## Cu6GeWS8 in P63mc, no. 186
r²SCAN results
G: 28.6 GPa
elastic modulus (E): 75.0 GPa
Poisson's coefficient ν: 0.31
crystallographic density Dx: 4.91 g/cm³
bulk modulus: 66.2 GPa
universal anisotropy index (5G_V/GR + KV/KR − 6): 0.11
experiment: density = 4.892 g/cm³ (catamarcaite, hexagonal, calculated from X-ray cell)

## indium(I) selenide (In2Se) in P-3m1, no. 164, -1% (11-20) biaxial strain
LDA results
atomic volume: 25.6 Å³/atom

## ordered AgAlTe0.5Se1.5 in C2, no. 5
r²SCAN+rVV10 results
me*: 0.17 m₀

## Tl2ZrB2O6 in R-3m, no. 166
r²SCAN+rVV10 results
bulk modulus: 47.1 GPa

## (21-30)-oriented intermetallic Zr2IrAl3 surface in P63/mmc, no. 194
r²SCAN results
E_vac − EF: 3.88 eV

## (010)-oriented BiNa2SbSe4 surface in Cm, no. 8
r²SCAN results
E_surf: 0.41 J m⁻²

## intermetallic Pt5Cu4Zn in P4/mmm, no. 123
r²SCAN results
G: 66.4 GPa
elastic modulus (E): 180 GPa
Poisson's coefficient ν: 0.36
crystallographic density Dx: 15.8 g/cm³
bulk modulus: 210 GPa
universal anisotropy index (5G_V/GR + KV/KR − 6): 1.2

## rock-salt SrTe in Fm-3m, Ba on Sr's site, in the growth that favours it most
r²SCAN+rVV10 with HSE06 band edges results
formation energy in the 0 charge state with the Fermi level at the valence band maximum: 0.22 eV

## intermetallic LaPdAl3 in I4mm, no. 107
r²SCAN results
free-carrier plasma frequency: 4.44 eV
RMS Fermi velocity: 5.75 ×10⁵ m/s
interconnect figure of merit ρλ: 15.0 ×10⁻¹⁶ Ω m²
smallest principal plasma frequency: 4.03 eV
plasma frequency along the direction where it is highest: 4.63 eV
ρλ product along the best axis: 14.1 ×10⁻¹⁶ Ω m²

## Eu4Sb2O in I4/mmm, no. 139
HSEsol results
magnetization M: 4.00 μB per atom

## tuite (tricalcium phosphate), Ca-site vacancy, Wyckoff site 6c, atomic coordinates 0, 0, 0.2
r²SCAN with HSE06 band edges results
remark: further charges may be stable
300 K emission peak width (FWHM) for capture of a CBM electron by the -1 charge state: 0.88 eV

## lanthanum zinc titanate (La2ZnTiO6) in P21/c, no. 14, Al incorporated on the Ti sublattice, Δμ at the growth limit of lowest defect ΔHf
r²SCAN with HSE06 band edges results
formation energy in the +1 charge state with the Fermi level at the valence band maximum: 1.25 eV
formation energy in the -1 charge state with the Fermi level at the valence band maximum: 2.06 eV

## intermetallic Sc13Zr3 in Amm2, no. 38
r²SCAN results
minimum Zr–Zr interatomic distance: 3.12 Å
dNN(Sc–Zr): 3.18 Å
minimum Sc–Sc interatomic distance: 3.20 Å

## cesium actinium manganese selenide CsAcMnSe3 in Cmcm, no. 63
HSE06 results
computed lowest direct bandgap: 3.09 eV
computed band gap with SOC: 3.06 eV

## amorphous cobalt-boron (75 at.% Co and 25 at.% B)
r²SCAN results
remark: a learned potential made the glass
harmonic heat capacity at 500 K: 0.497 J/g·K
harmonic heat capacity at 600 K: 0.507 J/g·K

## magnesium cadmium zinc sulfide Mg2CdZn2S5 in I-4m2, no. 119
HSE06 results
ε_inf: 4.53
optical refractive index: 2.13
double refraction: 0.012
reflectance in the transparent region below the gap: 0.130
optical polarizability: 28.2 Å³ per formula unit